Computed values

| compound | space group | theory | remark | result |
|---|---|---|---|---|
| cubic Cs2AgBiI6 | - | PET-MAD-S 1.6 (machine-learned potential) | - | unit-cell volume (40 atoms) 1768 Å³ |
| Sn2BiTaO6 | Pmm2 | rev-vdW-DF2 | - | unit-cell volume 165.7 Å³; number of formula units Z 1 |
| Ruddlesden-Popper Sr3Fe2O6 | - | hybrid DFT (HSE06) | - | unit-cell volume (22 atoms) 302.9 Å³ |
| WMoSe4 | P-6m2 | PBE+rVV10L | - | unit-cell volume (6 atoms) 125.0 Å³ |
| Pb3AsF3 | P3m1 | rev-vdW-DF2 | - | unit-cell volume (7 atoms) 158.6 Å³; volume per atom 22.66 Å³ |
| InAl4N3As2 | I-4m2 | hybrid DFT (HSE06) | - | unit-cell volume (20 atoms) 301.2 Å³ |
| MgZnHg4Te6 | Cm | hybrid DFT (HSE06) | - | unit-cell volume 814.2 Å³; number of atoms in the cell 24; volume per atom 33.93 Å³ |
| NbPd3 | Fmmm | DFT-PBEsol | - | unit-cell volume (16 atoms) 239.5 Å³ |
| CuAlCr4Se8 | F-43m | DFT (r2SCAN) | - | unit-cell volume (56 atoms) 1154 Å³ |
| Cs2Hg3Pb2S8 | P-1 | DFT (r2SCAN) | - | unit-cell volume 464.3 Å³; number of formula units Z 1 |
| RbRu2Ge2 | Fddd | MACE-MPA-0 (machine-learned potential) | - | unit-cell volume 900.7 Å³; number of atoms in the cell 40 |
| YNiSi | P4/nmm | hybrid DFT (HSE06) | - | unit-cell volume 106.1 Å³; number of formula units Z 2 |
| MgZnO2 | R3m | DFT-PBEsol | - | unit-cell volume (hexagonal axes) 285.0 Å³; number of atoms in the cell 24; volume per atom 11.88 Å³ |
| DyAg16Ga8Al7Te32 | I-4 | r2SCAN+rVV10 | - | unit-cell volume (128 atoms) 3919 Å³ |
| Pt3Cu5 | R-3m | LAK | - | unit-cell volume (hexagonal axes) 332.4 Å³; number of atoms in the cell 24 |
| W2MoO9 | Cmmm | PET-OMAD-S (machine-learned potential) | - | unit-cell volume (24 atoms) 360.2 Å³; volume per atom 15.01 Å³ |
| Pt2B | P6_3/mmc | DFT (r2SCAN) | - | unit-cell volume (Z = 2) 76.76 Å³; volume per atom 12.79 Å³ |
| Zr2Nb2MoC5 | R-3m | MACE-MPA-0 (machine-learned potential) | - | unit-cell volume (hexagonal axes, Z = 3) 358.3 Å³; volume per atom 11.94 Å³ |
| MgZn2CdO4 | Pmmm | MS-B86bl | - | unit-cell volume 86.89 Å³; number of formula units Z 1 |
| α-BaCu2S2 | - | DFT (r2SCAN) | - | unit-cell volume (20 atoms) 385.2 Å³; volume per atom 19.26 Å³ |
| Co3Fe3Cu2 | Cmmm | hybrid DFT (HSE06) | doubtful: the cell isn't fully relaxed | unit-cell volume (Z = 2) 193.3 Å³ |
| LaAu2Sn2 | I4/mmm | WC | - | unit-cell volume (Z = 2) 240.9 Å³ |
| Sn5Se3Te2 | C2/m | PET-OMAD-S (machine-learned potential) | - | unit-cell volume (20 atoms) 562.9 Å³; volume per atom 28.14 Å³ |
| KBH4 | P4_2/nmc | DFT (r2SCAN) | - | unit-cell volume 143.5 Å³; number of atoms in the cell 12 |